Simulation summary

1. GaMg2O6Sb (space group R3): strained cells' stresses (r²SCAN) longitudinal modulus, as AMSET was given it 313 GPa
2. tricalcium diantimonide (space group Pnma), temperature: 900, bands: hse06, carriers: holes, doping: 19: strained cells' stresses (r²SCAN) longitudinal modulus, as AMSET was given it 70 GPa
3. Zn3Al2Se6 (space group R3): strained cells' stresses (r²SCAN) longitudinal modulus, as AMSET was given it 81 GPa
4. zirconium(IV) selenide (space group P-3m1), temperature: 600, bands: hse06, carriers: electrons, doping: 19: strained cells' stresses (r²SCAN+rVV10) longitudinal modulus, as AMSET was given it 66 GPa
5. AgBO4Zn2 (space group I-42m): strained cells' stresses (r²SCAN) longitudinal modulus, as AMSET was given it 230 GPa
6. InSbSe3 (space group P21/m): strained cells' stresses (r²SCAN+rVV10) longitudinal modulus, as AMSET was given it 65 GPa
7. AgBaP (space group P63/mmc): strained cells' stresses (r²SCAN+rVV10) longitudinal modulus, as AMSET was given it 109 GPa
8. LiHfPdIn (space group F-43m), temperature: 600, bands: hse06, carriers: holes, doping: 19: strained cells' stresses (r²SCAN) longitudinal modulus, as AMSET was given it 207 GPa
9. wurtzite-stannite Cu2GeHgS4, temperature: 300, bands: hse06, carriers: holes, doping: 19: strained cells' stresses (r²SCAN) longitudinal modulus, as AMSET was given it 115 GPa
10. Ag2AlInO4 (space group P-3m1): strained cells' stresses (r²SCAN) longitudinal modulus, as AMSET was given it 196 GPa
11. In2KTe4Tl (space group I422), temperature: 600, bands: hse06, carriers: electrons, doping: 19: strained cells' stresses (r²SCAN+rVV10) longitudinal modulus, as AMSET was given it 46 GPa
12. wurtzite beryllium telluride, temperature: 900, bands: hse06, carriers: electrons, doping: 19: strained cells' stresses (r²SCAN) longitudinal modulus, as AMSET was given it 116 GPa
13. RuInGa2 (space group Pmn21), temperature: 300, bands: hse06, carriers: holes, doping: 19: strained cells' stresses (r²SCAN+rVV10) longitudinal modulus, as AMSET was given it 203 GPa
14. AlCdCuTe3 (space group Cm): strained cells' stresses (r²SCAN+rVV10) longitudinal modulus, as AMSET was given it 80 GPa